When LaYCo2Ge2C (Cm, No. 8) is calculated with r2SCAN meta-GGA, the bulk modulus is 99 GPa.

When Si2GeGa (Cm, No. 8) is calculated with DFT (PBEsol), the lowest ω_opt(Γ) (< 0 if imaginary) is 77.71 1/cm, the λe-ph is 0.614 and the electron mean free path λ (300 K) is 7.126 nm.